| Compound | Symmetry | Method | Result |
|---|---|---|---|
| YInBr6 | C2 | HSE06+D3 | volume of the unit cell 552.4 Å³; number of atoms in the cell 16 |
| orthorhombic Mo3Al5 | Cmmm | PBEsol | volume of the unit cell 238.0 Å³; number of atoms in the cell 16 |
| orthorhombic Zr2CdN | Cmcm | optB88-vdW | volume of the unit cell (Z = 4) 275.4 Å³; volume per atom 17.21 Å³ |
| orthorhombic V2AlB2 | Cmmm | r2SCAN | volume of the unit cell (10 atoms) 102.5 Å³; volume per atom 10.25 Å³ |
| tetragonal KAu2PO4 | I-42m | MACE-MPA-0 (machine-learned potential) | volume of the unit cell (Z = 2) 254.2 Å³ |
| Ba2LaMg | P4mm | r2SCAN | volume of the unit cell 188.4 Å³; number of atoms in the cell 4 |
| BeMg3TeS3 | Cm | PBEsol | volume of the unit cell (Z = 2) 359.8 Å³ |
| orthorhombic ReOs | Pmma | r2SCAN | volume of the unit cell (Z = 4) 114.6 Å³; volume per atom 14.33 Å³ |
| orthorhombic Li3Ta2NbCo3Al3 | Imm2 | r2SCAN | volume of the unit cell (24 atoms) 309.2 Å³ |
| Sc2InN3 | P4/mmm | r²SCAN+rVV10 | volume of the unit cell (12 atoms) 141.0 Å³ |
| monoclinic CaPd3Si2 | C2/m | r2SCAN | volume of the unit cell (Z = 6) 604.4 Å³ |
| Sr2CaO3 | Fddd | r2SCAN | volume of the unit cell 1537 Å³; number of formula units Z 16 |
| tetragonal YAuZnAl2 | I4mm | MACE-MPA-0 (machine-learned potential) | volume of the unit cell (Z = 2) 192.9 Å³ |
| monoclinic Hg3S2Se | Cm | revPBE | volume of the unit cell 700.2 Å³; number of atoms in the cell 24; volume per atom 29.17 Å³ |
| orthorhombic Na3CdBiO | Cmcm | r²SCAN+rVV10 | volume of the unit cell (24 atoms) 520.6 Å³ |
| HfNbC | Pmn21 | r2SCAN | volume of the unit cell 90.96 Å³; number of formula units Z 2 |